First-principles data

compound  symmetry  theory  result
Lu2GaTe  R-3m  DFT (r2SCAN)  volume of the unit cell (hexagonal axes, Z = 3) 308.6 Å³
Zr3SiO8  Amm2  SevenNet-l3i5 (machine-learned potential)  volume of the unit cell 273.0 Å³; number of atoms in the cell 24
Ba2YInSe5  Cmc2_1  DFT (PBEsol)  volume of the unit cell 1041 Å³; number of formula units Z 4; volume per atom 28.91 Å³
ZnO  P3m1  PBEsol+D3  volume of the unit cell 139.0 Å³; number of atoms in the cell 12; volume per atom 11.58 Å³
FrYS2  R-3m  r²SCAN+rVV10  volume of the unit cell (hexagonal axes, Z = 3) 353.2 Å³
SrPtSb-type BaPtAs  -  HSE12  volume of the unit cell (3 atoms) 77.73 Å³
MgMn2NiP2  P-4m2  DFT (r2SCAN)  volume of the unit cell (Z = 1) 91.50 Å³
Ba8Ni3Pt  R-3m  SevenNet-0 (machine-learned potential)  volume of the unit cell (hexagonal axes) 1684 Å³; number of atoms in the cell 36